First-principles data

formula, symmetry, functional, result
Sr2Ni3GaGe4, "P-4m2, No. 115", r2SCAN meta-GGA, free-carrier plasma frequency 4.57 eV; root mean square (RMS) electron velocity on the Fermi surface 5.91 ×10⁵ m/s; bulk resistivity × electron mean free path 14.3 ×10⁻¹⁶ Ω m²; lowest plasma frequency ωp 3.32 eV; plasma frequency along the direction where it is highest 5.08 eV; product of resistivity and electron mean free path along the most favourable axis 11.7 ×10⁻¹⁶ Ω m²
BaIrGeBi, P4/nmm, r2SCAN+rVV10, free-carrier plasma frequency 5.21 eV; root mean square (RMS) electron velocity on the Fermi surface 9.36 ×10⁵ m/s; bulk resistivity × electron mean free path 22.2 ×10⁻¹⁶ Ω m²; lowest plasma frequency ωp 0.68 eV; plasma frequency along the direction where it is highest 6.36 eV; product of resistivity and electron mean free path along the most favourable axis 15.1 ×10⁻¹⁶ Ω m²
Ca8Pd3Ag2, Cmmm, r2SCAN meta-GGA, free-carrier plasma frequency 3.08 eV; root mean square (RMS) electron velocity on the Fermi surface 4.90 ×10⁵ m/s; bulk resistivity × electron mean free path 26.5 ×10⁻¹⁶ Ω m²; lowest plasma frequency ωp 3.02 eV; plasma frequency along the direction where it is highest 3.17 eV; product of resistivity and electron mean free path along the most favourable axis 25.4 ×10⁻¹⁶ Ω m²
Nb3W2Mo2, R-3m, r2SCAN meta-GGA, free-carrier plasma frequency 6.90 eV; root mean square (RMS) electron velocity on the Fermi surface 7.92 ×10⁵ m/s; bulk resistivity × electron mean free path 8.59 ×10⁻¹⁶ Ω m²; lowest plasma frequency ωp 6.58 eV; plasma frequency along the direction where it is highest 7.05 eV; product of resistivity and electron mean free path along the most favourable axis 8.43 ×10⁻¹⁶ Ω m²
SrLaAuIn, "F-43m, No. 216", r2SCAN meta-GGA, free-carrier plasma frequency 4.45 eV; root mean square (RMS) electron velocity on the Fermi surface 5.34 ×10⁵ m/s; bulk resistivity × electron mean free path 15.1 ×10⁻¹⁶ Ω m²
SrScBi2, "R-3m, No. 166", r2SCAN+rVV10, free-carrier plasma frequency 3.28 eV; root mean square (RMS) electron velocity on the Fermi surface 5.03 ×10⁵ m/s; bulk resistivity × electron mean free path 24.7 ×10⁻¹⁶ Ω m²; lowest plasma frequency ωp 2.64 eV; plasma frequency along the direction where it is highest 3.56 eV; product of resistivity and electron mean free path along the most favourable axis 21.1 ×10⁻¹⁶ Ω m²
FeRu3O6, Cmmm, r2SCAN+U, free-carrier plasma frequency 3.09 eV; root mean square (RMS) electron velocity on the Fermi surface 3.53 ×10⁵ m/s; bulk resistivity × electron mean free path 21.3 ×10⁻¹⁶ Ω m²; lowest plasma frequency ωp 2.31 eV; plasma frequency along the direction where it is highest 4.15 eV; product of resistivity and electron mean free path along the most favourable axis 13.4 ×10⁻¹⁶ Ω m²
Mg4Rh7P6, "Im-3m, No. 229", r2SCAN meta-GGA, free-carrier plasma frequency 2.43 eV; root mean square (RMS) electron velocity on the Fermi surface 3.37 ×10⁵ m/s; bulk resistivity × electron mean free path 30.3 ×10⁻¹⁶ Ω m²
BaRh2Sn2, "Fddd, No. 70", r2SCAN meta-GGA, free-carrier plasma frequency 2.72 eV; root mean square (RMS) electron velocity on the Fermi surface 3.21 ×10⁵ m/s; bulk resistivity × electron mean free path 24.3 ×10⁻¹⁶ Ω m²; lowest plasma frequency ωp 2.54 eV; plasma frequency along the direction where it is highest 3.03 eV; product of resistivity and electron mean free path along the most favourable axis 22.0 ×10⁻¹⁶ Ω m²
Ba2PdPt4In3, "P-4m2, No. 115", r2SCAN meta-GGA, free-carrier plasma frequency 3.51 eV; root mean square (RMS) electron velocity on the Fermi surface 4.95 ×10⁵ m/s; bulk resistivity × electron mean free path 21.1 ×10⁻¹⁶ Ω m²; lowest plasma frequency ωp 2.18 eV; plasma frequency along the direction where it is highest 4.01 eV; product of resistivity and electron mean free path along the most favourable axis 16.7 ×10⁻¹⁶ Ω m²
Sr3Ca4Mg, P4/mmm, r2SCAN meta-GGA, free-carrier plasma frequency 3.35 eV; root mean square (RMS) electron velocity on the Fermi surface 4.01 ×10⁵ m/s; bulk resistivity × electron mean free path 19.2 ×10⁻¹⁶ Ω m²; lowest plasma frequency ωp 3.08 eV; plasma frequency along the direction where it is highest 3.48 eV; product of resistivity and electron mean free path along the most favourable axis 18.4 ×10⁻¹⁶ Ω m²
Zr2Zn16Ga, "R3m, No. 160", r2SCAN meta-GGA, free-carrier plasma frequency 3.85 eV; root mean square (RMS) electron velocity on the Fermi surface 6.12 ×10⁵ m/s; bulk resistivity × electron mean free path 21.2 ×10⁻¹⁶ Ω m²; lowest plasma frequency ωp 3.73 eV; plasma frequency along the direction where it is highest 4.09 eV; product of resistivity and electron mean free path along the most favourable axis 19.7 ×10⁻¹⁶ Ω m²
BaCoP, "Cmce, No. 64", r2SCAN meta-GGA, free-carrier plasma frequency 1.30 eV; root mean square (RMS) electron velocity on the Fermi surface 2.03 ×10⁵ m/s; bulk resistivity × electron mean free path 61.7 ×10⁻¹⁶ Ω m²; lowest plasma frequency ωp 1.06 eV; plasma frequency along the direction where it is highest 1.42 eV; product of resistivity and electron mean free path along the most favourable axis 52.9 ×10⁻¹⁶ Ω m²
MgPt2, "Pnma, No. 62", r2SCAN meta-GGA, free-carrier plasma frequency 3.66 eV; root mean square (RMS) electron velocity on the Fermi surface 4.27 ×10⁵ m/s; bulk resistivity × electron mean free path 17.8 ×10⁻¹⁶ Ω m²; lowest plasma frequency ωp 3.53 eV; plasma frequency along the direction where it is highest 3.84 eV; product of resistivity and electron mean free path along the most favourable axis 16.0 ×10⁻¹⁶ Ω m²
Ni2Pt6Al, "P4_2/mnm, No. 136", r2SCAN meta-GGA, free-carrier plasma frequency 4.34 eV; root mean square (RMS) electron velocity on the Fermi surface 3.98 ×10⁵ m/s; bulk resistivity × electron mean free path 11.4 ×10⁻¹⁶ Ω m²; lowest plasma frequency ωp 4.27 eV; plasma frequency along the direction where it is highest 4.48 eV; product of resistivity and electron mean free path along the most favourable axis 10.1 ×10⁻¹⁶ Ω m²
La2Si, "P-62m, No. 189", r2SCAN meta-GGA, free-carrier plasma frequency 1.43 eV; root mean square (RMS) electron velocity on the Fermi surface 1.66 ×10⁵ m/s; bulk resistivity × electron mean free path 43.3 ×10⁻¹⁶ Ω m²; lowest plasma frequency ωp 1.30 eV; plasma frequency along the direction where it is highest 1.66 eV; product of resistivity and electron mean free path along the most favourable axis 31.0 ×10⁻¹⁶ Ω m²
MgHf, Pmmn, r2SCAN meta-GGA, free-carrier plasma frequency 2.53 eV; root mean square (RMS) electron velocity on the Fermi surface 3.37 ×10⁵ m/s; bulk resistivity × electron mean free path 29.0 ×10⁻¹⁶ Ω m²; lowest plasma frequency ωp 1.68 eV; plasma frequency along the direction where it is highest 3.13 eV; product of resistivity and electron mean free path along the most favourable axis 20.1 ×10⁻¹⁶ Ω m²
Y6AgAu5, "Cmmm, No. 65", r2SCAN meta-GGA, free-carrier plasma frequency 4.69 eV; root mean square (RMS) electron velocity on the Fermi surface 6.10 ×10⁵ m/s; bulk resistivity × electron mean free path 14.4 ×10⁻¹⁶ Ω m²; lowest plasma frequency ωp 4.62 eV; plasma frequency along the direction where it is highest 4.74 eV; product of resistivity and electron mean free path along the most favourable axis 14.1 ×10⁻¹⁶ Ω m²
Ag2CuSn, "F-43m, No. 216", r2SCAN meta-GGA, free-carrier plasma frequency 7.06 eV; root mean square (RMS) electron velocity on the Fermi surface 12.2 ×10⁵ m/s; bulk resistivity × electron mean free path 12.2 ×10⁻¹⁶ Ω m²
TiVRuAl, "F-43m, No. 216", r2SCAN meta-GGA, free-carrier plasma frequency 3.55 eV; root mean square (RMS) electron velocity on the Fermi surface 3.03 ×10⁵ m/s; bulk resistivity × electron mean free path 12.1 ×10⁻¹⁶ Ω m²; charge-current spin polarization Pj 37 %
Ti5Sn2Sb, "Pbam, No. 55", r2SCAN meta-GGA, free-carrier plasma frequency 2.14 eV; root mean square (RMS) electron velocity on the Fermi surface 2.34 ×10⁵ m/s; bulk resistivity × electron mean free path 26.0 ×10⁻¹⁶ Ω m²; lowest plasma frequency ωp 2.03 eV; plasma frequency along the direction where it is highest 2.23 eV; product of resistivity and electron mean free path along the most favourable axis 24.3 ×10⁻¹⁶ Ω m²
Y2CrN3, "Immm, No. 71", r2SCAN meta-GGA, free-carrier plasma frequency 2.28 eV; root mean square (RMS) electron velocity on the Fermi surface 3.96 ×10⁵ m/s; bulk resistivity × electron mean free path 39.3 ×10⁻¹⁶ Ω m²; lowest plasma frequency ωp 0.63 eV; plasma frequency along the direction where it is highest 3.84 eV; product of resistivity and electron mean free path along the most favourable axis 14.2 ×10⁻¹⁶ Ω m²
BaPt4Ga6, "P-6m2, No. 187", r2SCAN meta-GGA, free-carrier plasma frequency 4.76 eV; root mean square (RMS) electron velocity on the Fermi surface 6.40 ×10⁵ m/s; bulk resistivity × electron mean free path 15.2 ×10⁻¹⁶ Ω m²; lowest plasma frequency ωp 3.55 eV; plasma frequency along the direction where it is highest 6.55 eV; product of resistivity and electron mean free path along the most favourable axis 9.09 ×10⁻¹⁶ Ω m²
Sr2Au4In2Ga, I4/mmm, r2SCAN meta-GGA, free-carrier plasma frequency 5.84 eV; root mean square (RMS) electron velocity on the Fermi surface 9.42 ×10⁵ m/s; bulk resistivity × electron mean free path 14.2 ×10⁻¹⁶ Ω m²; lowest plasma frequency ωp 5.50 eV; plasma frequency along the direction where it is highest 6.48 eV; product of resistivity and electron mean free path along the most favourable axis 11.8 ×10⁻¹⁶ Ω m²